{"compound": "orthorhombic Al3InPAs2Sb", "space_group": "Amm2", "method": "PBEsol", "cell volume V (16 atoms) [Å³]": 317.2, "volume per atom [Å³]": 19.82}
{"compound": "Hf2FeCu", "space_group": "P4/mmm", "method": "MACE-MPA-0 (machine-learned potential)", "unit-cell volume [Å³]": 65.09, "number of atoms in the cell": 4}
{"compound": "tetragonal DyNiCuSi2", "space_group": "P4/nmm", "method": "r2SCAN", "volume of the conventional unit cell (10 atoms) [Å³]": 149.8, "volume per atom [Å³]": 14.98}
{"compound": "tetragonal Sn3Te", "space_group": "P4/mmm", "method": "r2SCAN+rVV10", "unit cell volume [Å³]": 117.9, "number of formula units Z": 1}
{"compound": "Li2ScCoF7", "space_group": "Imma", "method": "PBE+U", "cell volume V [Å³]": 563.2, "number of formula units Z": 4}
{"compound": "trigonal lithium thioindate (LiInS2)", "space_group": "P3m1", "method": "r2SCAN", "unit cell volume [Å³]": 81.96, "number of formula units Z": 1}
{"compound": "trigonal BAlAsSb", "space_group": "P3m1", "method": "PET-MAD-S 1.6 (machine-learned potential)", "cell volume V [Å³]": 83.15, "number of atoms in the cell": 4}
{"compound": "cubic AgNi2In", "space_group": "F-43m", "method": "r2SCAN", "unit cell volume [Å³]": 232.0, "number of formula units Z": 4, "volume per atom [Å³]": 14.50}
{"compound": "orthorhombic Mg2MoO5", "space_group": "Cmcm", "method": "PBEsol", "unit cell volume [Å³]": 380.1, "number of formula units Z": 4}
{"compound": "monoclinic Ti4CoSe8", "space_group": "C2/m", "method": "PET-OMat-S (machine-learned potential)", "unit cell volume [Å³]": 521.2, "number of atoms in the cell": 26, "volume per atom [Å³]": 20.05}
{"compound": "Mg8In", "space_group": "I4/mmm", "method": "r2SCAN", "cell volume V [Å³]": 404.8, "number of atoms in the cell": 18}
{"compound": "rhombohedral LaYSc2O6", "space_group": "R3", "method": "PBEsol", "unit cell volume (hexagonal axes) [Å³]": 428.6, "number of formula units Z": 3}